According to HSE, FeCo2Zn in Fm-3m, cubic has a magnetic moment of 6.77 μB/formula unit. According to LDA+U, Sc2CuGeO5 in P3m1, trigonal has a total magnetic moment of 0.01 μB per formula unit. At the r²SCAN level, V7Al in R-3m, rhombohedral shows a total magnetic moment of 0.66 μB/formula unit. According to r2SCAN+U, CsRbV2F6 in P63/mmc has a magnetic moment of 0.00 μB/formula unit. According to rVV10, Co2Au3In3 in P3m1, trigonal (remark: another spin order may be lower) has a net moment of 2.93 μB/formula unit. At the r²SCAN level, HfNi3H4 in Pmn21, orthorhombic shows a net magnetic moment per f.u. of 0.00 Bohr magnetons. According to r²SCAN, ScZr2Ni9 in R-3m has a total magnetic moment per formula unit of 0.00 μB. According to r²SCAN, Ce2CdZnAs2O2 in P-4m2 has a total spin moment per formula unit of 2.0 μB. According to HSE, PuCu2Si2 in I4/mmm has a net magnetic moment of 0.00 μB/formula unit. At the r2SCAN+rVV10 level, Ru3Si in Fm-3m shows a total magnetic moment of 3.05 μB per formula unit. At the LDA level, SbVS4 in P-6m2, hexagonal (remark: another spin order may be lower) shows a magnetic moment of 0.51 μB per formula unit. At the r2SCAN+rVV10 level, SrBi2 in P21/m, monoclinic shows a magnetic moment of 0.00 μB per formula unit. According to TM, MnNi2In3 in P4/mmm has a net moment of 0.00 μB/formula unit. According to r²SCAN, Ti3B5C in P-62m, hexagonal has a total magnetic moment of 0.00 μB per formula unit. According to r2SCAN+rVV10, La3N2 in P-3m1 (remark: the magnetic order is undecided) has a magnetic moment per formula unit of 0.72 μB. According to GGA-PBEsol, NbAgCo4 in F-43m, cubic (remark: doubtful) has a magnetic moment per formula unit of 2.84 μB. At the r2SCAN+rVV10 level, Cs2SeS in Imm2, orthorhombic shows a total magnetic moment of 0.00 μB per formula unit. At the GGA-PBEsol level, W2CoNi in P4/mmm, tetragonal (remark: not the ground state) shows a total magnetic moment of 0.33 μB per formula unit. At the r²SCAN level, Sc2Hf2Sn2C in I4/mmm shows a magnetic moment of 0.39 μB/formula unit. At the GGA-PBE level, Sc5Fe2In4 in Pbam, orthorhombic (remark: other calculations of this phase find no net moment) shows a total spin moment of 1.9 μB/formula unit. At the r²SCAN level, Ti5TaB3 in C2/m shows a net moment per formula unit of 0.00 μB. At the r2SCAN+U level, CrVO4 in C2/m, monoclinic shows a total spin moment per formula unit of 3.0 μB. According to r²SCAN, LiNpNSe in R-3m, rhombohedral has a magnetic moment of 0.00 μB/formula unit. At the r2SCAN+rVV10 level, MnGeS4 in C2/m, monoclinic (remark: other calculations of this phase find no net moment) shows a magnetic moment of 2.93 μB per formula unit.